Calculated properties

Within r2SCAN meta-GGA, tetragonal SrIr4Ge2 (P4_2/mnm) is found to have a conventional cell volume (Z = 2) of 238.0 Å³.
cubic HgTe (F-43m) was studied in r2SCAN+SOC, where its conventional cell volume equals 283.1 Å³ and its number of formula units Z equals 4.